* half-Heusler LuPtBi: revPBE formation enthalpy -0.95 eV per atom
* Ba₃Lu₂O₆ [I4/mmm]: r²SCAN+D3(BJ)-ATM formation enthalpy -3.32 eV per atom
* amorphous Zr₆₃Ti₂₇Al₁₀ (at.%): r2SCAN (remark: a learned potential made the glass) isochoric specific heat capacity from harmonic phonons at 500 K 0.334 J g⁻¹ K⁻¹, isochoric specific heat capacity from harmonic phonons at 600 K 0.337 J g⁻¹ K⁻¹
* Mg3CrN3 [Cmcm]: r2SCAN hole mass along the a-axis 1.1 m0, hole effective mass along c 2.8 m0
* TlBe₂(BO₃)F₂ [R32]: r2SCAN electron effective mass 0.57 m0
* orthorhombic FeB₄, dilute Ti on the Fe site (Ti_Fe): r2SCAN ΔH_soln (at solute saturation) 1.86 eV, relaxation volume ΔV_rel 6.0 Å³ per solute atom
* C18H14ClP [P-1]: r²SCAN+rVV10 principal EFG component Vzz at the P site -12.8 ×10²¹ V/m², asymmetry parameter η of the P EFG tensor 0.08, principal EFG component Vzz at the Cl site 34.1 ×10²¹ V/m², asymmetry parameter η of the Cl EFG tensor 0.12, modulus of the chlorine nuclear quadrupole coupling e²Qq/h 67.3 MHz, highest zero-field quadrupole resonance frequency of the Cl nuclei 33.7 MHz
* BaCaSbBr [R3̄m]: PBEsol volume per atom 37.1 Å³ per atom
* ordered TlHf₀.₅Zr₀.₅S₂Cl [Pm]: PET-OMat-S (machine-learned potential) arithmetic mean of the Voigt and Reuss shear moduli 10.78 GPa, Young's modulus E in the Hill approximation 28.48 GPa, Γ-point frequency of the computational cell's topmost phonon branch 320.3 1/cm, mixing energy relative to TlHfS₂Cl and TlZrS₂Cl in the P21/m structure 0.087 meV per atom, Poisson's ratio (Voigt–Reuss–Hill average) 0.321, longitudinal wave velocity of the polycrystalline aggregate 2.775 km/s
* MnF₅ [Pnma]: HSE06 size of the largest magnetic moment inside any manganese atomic sphere 1.81 μ_B
* Ti₃FeC [Cmcm]: r2SCAN plasma frequency 1.57 eV, root mean square (RMS) electron velocity on the Fermi surface 1.49 ×10⁵ m/s, λ × ρ0 32.2 ×10⁻¹⁶ Ω m², smallest principal plasma frequency 1.40 eV, maximum plasma frequency 1.75 eV, product of resistivity and electron mean free path along the most favourable axis 25.9 ×10⁻¹⁶ Ω m²
* SrRuRhAs₂ [I4̄m2]: r2SCAN average Sr Bader charge 1.45 e, average Ru Bader charge -0.17 e, average Rh Bader charge -0.36 e, average As Bader charge -0.46 e
* Ag2GaAlTe4 [I-4], neutral Ga vacancy, Ga-rich: r²SCAN+rVV10 energy of formation with atoms fixed at their unrelaxed positions 3.25 eV
* MgZn₅S₅Se [P3m1], neutral vacant Se site (Vac_Se), 48-atom cell, from the pure elements: r2SCAN formation enthalpy 3.83 eV
* YHfNO2 [I212121], at 5 GPa: r2SCAN hole effective mass (harmonic mean over directions) 1.028 m0
* Fe3GaN [Cmcm], +0.5% biaxial strain in the (001) plane: HSE06 average DOS within approximately ±0.2 eV of the Fermi level 0.226 states/eV per atom, near-EF spin polarization -16.04 %, largest on-site spin moment 3.239 μ_B
* SrCaZnP₂ [Cmc2₁], at 300 K: r2SCAN a-axis lattice thermal conductivity 4.3 W/(m·K), LTC along the b-axis 2.4 W/(m·K), LTC along the c-axis 2.9 W/(m·K)
* HfSiO₄ [I4₁/amd], Y–Si defect pair (Y_Hf–Si_Hf): HSE06 (remark: the host may rearrange around Si_Hf–Y_Hf(+1)) (1+/0) level relative to the valence band maximum 0.60 eV, (1+/0) level's depth below the conduction band minimum 6.64 eV
* KCd3Cl7·4H2O [P21/m]: r²SCAN+rVV10 O–H nearest-neighbor distance 0.97 Å, Cd–O nearest-neighbor distance 2.31 Å, H–Cl nearest-neighbor distance 2.33 Å, Cd–Cl nearest-neighbor distance 2.56 Å, K–O nearest-neighbor distance 2.70 Å
* KAgCO₃ [Ibca], F on the O site (F_O) (4-fold site), 1 in 12: HSE06 a-axis length 5.874 Å, unit cell dimension b 6.109 Å, lattice parameter c 21.15 Å, average distance from the impurity site to its closest neighbour 1.382 Å, atomic volume change ΔΩ/Ω0 4.086 %
* MnNi₅Te [P4/mmm]: r2SCAN abs. cross section per particle volume (small sphere in water, 400–700 nm) 17 μm²/μm³, abs. cross section per particle volume (small sphere in water, 700–1350 nm) 3.5 μm²/μm³
* Hf₃S₄Te₂ [P3m1]: r²SCAN+D3(BJ) lowest optical phonon frequency at Γ (imaginary shown as negative) 17.11 1/cm
* C₉H₁₆B₉NO [P1̄]: r²SCAN+rVV10 average Bader volume per C atom 10.9 Å^3, average Bader volume per H atom 8.4 Å^3, average Bader volume per B atom 5.8 Å^3, average Bader volume per O atom 14.2 Å^3, average Bader volume per N atom 15.2 Å^3
* TaVO₅ [Pmc2₁], +3% biaxial strain in the (001) plane: PBEsol longest center-to-vertex distance in the Ta coordination polyhedron 2.036 Å
* Cs2NaRuCl6 [P-3m1]: r²SCAN+rVV10 principal EFG component Vzz at the Cl site 15.2 ×10²¹ V/m², asymmetry parameter η of the Cl EFG tensor 0.20, modulus of the chlorine nuclear quadrupole coupling e²Qq/h 30.1 MHz, highest zero-field quadrupole resonance frequency of the Cl nuclei 15.1 MHz
* Ni₃Ga₂S₂ [R3̄m]: r2SCAN plasma frequency 3.33 eV, root mean square (RMS) electron velocity on the Fermi surface 3.54 ×10⁵ m/s, λ × ρ0 17.2 ×10⁻¹⁶ Ω m², smallest principal plasma frequency 3.07 eV, maximum plasma frequency 3.45 eV, product of resistivity and electron mean free path along the most favourable axis 16.5 ×10⁻¹⁶ Ω m²
* PdSeO₃ [P2₁/m], at 600 K: r²SCAN+rVV10 percentage ratio of third-order to harmonic forces under classical thermal sampling 21, 4ph percentage of the scattering rate of heat-carrying modes 14, percentage of lattice thermal conductivity from wave-like tunnelling 5
* In₂SnBi [P4/mmm]: r²SCAN+rVV10 PDOS(EF) of indium 5s orbitals per eV per atom of In 0.14, PDOS(EF) of indium 5p orbitals per eV per atom of In 0.25, PDOS(EF) of tin 5s orbitals per eV per atom of Sn 0.080, PDOS(EF) of tin 5p orbitals per eV per atom of Sn 0.42, PDOS(EF) of bismuth 6s orbitals per eV per atom of Bi 0.032, PDOS(EF) of bismuth 6p orbitals per eV per atom of Bi 0.52
* SrZnCdF₆ [P312], +2% biaxial strain in the (0001) plane, other dimensions held: r2SCAN lowest optical phonon frequency at Γ (imaginary shown as negative) 71.15 1/cm, mean clamped-ion dielectric constant 2.184, directionally averaged long-wavelength refractive index 1.478, birefringence (ne − no) -0.045
* SmPdZn [P6̄2m]: r2SCAN formation enthalpy -0.75 eV per atom
* In5As3S3 [Pmm2], at 300 K: r²SCAN+rVV10 lattice component of thermal conductivity (κl) 4.2 W/(m·K), lattice thermal conductivity without isotope scattering 4.2 W/(m·K), lattice thermal conductivity at a grain size of 100 nm 2.4 W/(m·K), thermal diffusivity due to phonons 3.0 mm²/s, volumetric specific heat at constant volume 1.38 MJ/(m³ K), mode-heat-capacity-weighted average anharmonic linewidth as a percentage of frequency 1.8
* SrCaZnAs₂ [Cmc2₁], n-type carriers: r²SCAN+SOC (remark: The undoped crystal's own electrons and holes change the coefficient by 10 μV/K or more up to 10¹⁸ per cm³ at 900 K, and the second set's often at heavier doping and lower temperature too. Those values hang on the gap, and on giving electrons and holes the same relaxation time. r2SCAN usually makes a gap too narrow. HSE06 gives these bands a gap of 1.24 eV) maximum S²σ/τ at 300 K for abs(S) ≥ 100 μV/K 4.3 ×10¹⁰ W/(m K² s), maximum S²σ/τ at 900 K for abs(S) ≥ 100 μV/K 22 ×10¹⁰ W/(m K² s)